Computed values

PBEsol+DMFT predicts that a thin (100)-oriented layer of FeGe₂ (thickness ≈ 9 Å, Si substituted for the outermost Ge) has an electronic specific heat coefficient C_el/T of 21.195 mJ/(mol K²). PBEsol+DMFT predicts that TiW₂N₃ [P6₃mc] (in the TiNb₂N₃ lattice) has an electronic specific heat coefficient C_el/T of 8.052 mJ/(mol K²). PBEsol+DMFT gives Co₃Ni₂AgIn₂ [R3m] an electronic specific heat coefficient C_el/T of 126.24 mJ/(mol K²). PBEsol+DMFT predicts that MgTi2Ta [Cmmm] (on the lattice of MgSc2Ta) has an electronic specific heat coefficient C_el/T of 13.240 mJ/(mol K²). PBEsol+DMFT predicts that Ta4V2FeRu [P4/mmm] (2 + 2 superlattice) has an electronic specific heat coefficient C_el/T of 13.680 mJ/(mol K²). PBEsol+DMFT gives ZrNbAl4 [F-43m] (-0.5% biaxial strain in the (001) plane) an electronic specific heat coefficient C_el/T of 5.226 mJ/(mol K²). PBEsol+DMFT gives Hf₃FeCo₂ [P4/mmm] an electronic specific heat coefficient C_el/T of 20.082 mJ/(mol K²). PBEsol+DMFT gives NdRu₂CP [Cmcm] an electronic specific heat coefficient C_el/T of 4.080 mJ/(mol K²).